Calculations on Sc2SN (P4/mmm, no. 123) with PET-OMAD-S (machine-learned potential) (remark: doubtful: the cell and its end members may not have kept one structure) yield an energy of mixing from ScS and ScN in the Fm-3m structure of 292.7 meV/atom.